Calculations on orthorhombic SrZnGa (space group Imm2, orthorhombic) with HSE03+SOC yield a computed band gap of 0.00 eV. With BEEF-vdW, we obtain for D022 TaAl3 (space group I4/mmm, tetragonal) ((001) plane strained biaxially by +1%) a computed band gap of 0.00 eV. Measurements on unstrained TaAl3 (I4/mmm) find a band gap of 0 eV (metallic, no gap).